Simulation summary

BiAlxY1−xO3 (x = 0.75)–LaScO3 heterointerface, pseudomorphic on KNb0.5Sb0.5O3(001) by a dielectric-dependent hybrid + spin-orbit coupling -> barrier height for holes going from BiAl0.75Y0.25O3 to LaScO3 0.440 eV, computed band gap of BiAl0.75Y0.25O3 3.488 eV, computed band gap of LaScO3 6.204 eV
CaPbF4 [I41/amd] by r2SCAN+rVV10+SOC -> electron effective mass 1.14 m_e
rocksalt TiN [Fm-3m], (111) biaxial strain, ε = -1% by LDA -> near-Fermi-level density of states (DOS, window half-width ≈ 0.2 eV) 0.385 states/eV per atom, average electron speed at the Fermi level 7.485 10⁵ m/s, strain energy Es 3.488 meV atom⁻¹, mean in-plane stress σ∥ (positive = tensile) -6.348 GPa
Tl3K2RbI6 [C2/m] by r2SCAN+rVV10 -> average Bader charge of Rb 0.81 e, average Bader charge of K 0.83 e, average Bader charge of Tl 0.60 e, average Bader charge of I -0.71 e
ZrNi2Si2 [I4/mmm] by r2SCAN -> ε2^inter(3 eV) 14, ε2^inter(5 eV) 9.2
ZrSc3N4 [Cmmm] by r2SCAN -> Sc-3d N(EF) per eV per Sc atom 0.21, Zr-4d N(EF) per eV per Zr atom 0.32, N-2p N(EF) per eV per N atom 0.052
AlZn17ZrLa17Si18 [Pmm2] by r2SCAN -> ΔHf -0.70 eV per atom
rosiaite-type CaSb2O6, temperature: 300 by HSE06 -> BTE-calculated κ_latt in the direction of easiest heat flow at 300 K (DFT-HSE06) 16.89 W m-1 K-1, HSE06-BTE average κ_lat at 300 K with no isotope scattering 13.26 W m-1 K-1, four-phonon scattering fraction for heat-carrying phonons at 300 K (BTE, HSE06) 4.9 %, κ-weighted median phonon MFP (HSE06, BTE, 300 K) 45.4 nm, lattice thermal conductivity along the a axis at 300 K from the Boltzmann transport equation with HSE06 16.89 W m-1 K-1, lattice thermal conductivity κb at 300 K from HSE06 BTE calculations 16.89 W m-1 K-1
Pb3O4 [P42/mbc], Sb substituting for Pb (6-fold site), 1 in 12 by SevenNet-0 (machine-learned potential) -> substitution energy -2.31 eV
B20 AlPd by OFR2 -> near-Fermi-level density of states (DOS, window half-width ≈ 0.2 eV) 0.266 states/eV per atom
KAs4O6(N3) [P6/mmm], holes by r2SCAN + spin-orbit coupling -> highest power factor normalised by the relaxation time at 300 K 15 ×10¹⁰ W/(m K² s), highest power factor normalised by the relaxation time at 600 K 19 ×10¹⁰ W/(m K² s), highest power factor normalised by the relaxation time at 900 K 20 ×10¹⁰ W/(m K² s)
HfCoPt2 [I4/mmm] by r2SCAN -> volume magnetization μ0M 0.34 T, spin polarization P at the Fermi energy -10 %
Sr2GdO4 [Pbam] by r2SCAN -> magnetic moment per atom 0.86 μB/atom
Sr8IrPd2 [C2/m] by r2SCAN+rVV10 -> Pd–Pd nearest-neighbor distance 2.84 Å, nearest-neighbour bond length d(Sr–Ir) 2.86 Å, nearest-neighbour bond length d(Sr–Pd) 2.98 Å
C5H3CoN8NaO2 [C2/c] by r2SCAN+rVV10 -> nearest-neighbour bond length d(C–H) 1.08 Å, N–N nearest-neighbor distance 1.15 Å, nearest-neighbour bond length d(C–O) 1.24 Å, nearest-neighbour bond length d(C–N) 1.33 Å, nearest-neighbour bond length d(Co–O) 2.02 Å, nearest-neighbour bond length d(Na–O) 2.26 Å
Al2Rh6B [Fm-3m], Al-site Sn, 1 out of 8 by optB88-vdW (remark: doubtful: it includes the strain energy of another functional's geometry) -> substitution energy 1.12 eV